Computed values

Q: What does AM05 give for Nb1 Si1 V1 (P3m1) (remark: doubtful: it includes the strain energy of another functional's geometry)?
A: The formation energy from the elements is 0.03 eV atom⁻¹.

Task: estimate the r²SCAN result for Ag1 Al1 Y1 (Imm2).
Answer: calculated density 5.76 g/cm3, decomposition energy ΔEd (compound minus competing phases) -22 meV/atom, energy of cohesion 4.00 eV atom⁻¹ and total density of states (TDOS) at EF 0.46 per eV per atom

Q: What does PBEsol give for In1 Sc2 (P6_3/mmc)?
A: The electron-phonon resistivity at 300 K is 65.8 μΩ·cm.

Task: estimate the PBEsol result for HfNbC2 (P-3m1).
Answer: frequency of the lowest Γ-point optical mode (negative values denote imaginary frequencies) 50.77 cm^-1, phonon-induced electrical resistivity parallel to the basal plane at 300 K 68.37 μΩ·cm, phonon resistivity ρph parallel to c at T = 300 K 72.09 μΩ·cm, electron-phonon coupling parameter 1.400 and electronic mean free path at T = 300 K 2.197 nm

Task: estimate the a learned potential, at 300 K with vibrations, on a structure that the potential relaxed and DFT didn't result for Ho2 In1 Tc1 (Fm-3m).
Answer: finite-temperature volume V at 300 K (MLIP, vibrations included) 22.34 Å³/atom

Task: estimate the r²SCAN result for L10 CoPt.
Answer: magnetic anisotropy field μ₀H_K calculated self-consistently with r²SCAN 9.4 T, dimensionless magnetic hardness calculated self-consistently with r²SCAN 2.10, self-consistent r2SCAN energy-product limit 227 kJ/m³ and magnetisation μ_0M computed with the r²SCAN functional 1.07 T

Q: What does r²SCAN give for Cs1 F6 Os1 (R-3)?
A: The max. atomic moment is 1.42 μB, the saturation magnetisation μ_0M_s is 0.00 T and the magnetic energy difference ΔE = E_other − EFM (lowest-energy other order) is -1 meV per magnetic atom.

Task: estimate the r²SCAN result for Au1 Na2 O2 Rb1 (Pnnm).
Answer: formation energy from the elements -1.19 eV atom⁻¹

Q: What does vdW-DF-cx give for Ga1 Ir1 Mo1 (F-43m)?
A: The cell volume per atom is 17.0 Å³/atom.

Task: estimate the rev-vdW-DF2 result for Cl4 K1 Mo1 (C2).
Answer: magnetic moment per atom 0.00 μB per atom

Task: estimate the r²SCAN result for C1 Hf1 Ti8 (P6_3/mmc).
Answer: calculated density 5.71 g/cm3, energy of cohesion 5.33 eV atom⁻¹ and total density of states (TDOS) at EF 0.74 per eV per atom

Q: What does r2SCAN with the coupling to phonons give for LiSn2As2 (R-3m)?
A: The electronic heat capacity coefficient γel (r2SCAN functional) is 6.63 mJ/(mol K²).

Task: estimate the r²SCAN result for Fe1 Li2 O6 Te1 (Pc).
Answer: magnetic moment per atom 0.00 μB per atom

Task: estimate the HSE06 result for α-Bi2O3 (P21/c).
Answer: calculated band gap 3.37 eV
In experiments on it, the band gap is 2.85 eV (α, monoclinic).

Q: What does r2SCAN+rVV10 give for Au1 I2 K1 (I4/mcm)?
A: The bulk modulus is 14 GPa.

Q: What does r2SCAN+rVV10 give for BiMnS2Br (C2/m)?
A: The me* is 0.52 mₑ.